Within HSE06 hybrid DFT, NbSi<sub>5</sub>C<sub>6</sub> (P3m1) is found to have a unit-cell volume (12 atoms) of 130.9 Å³.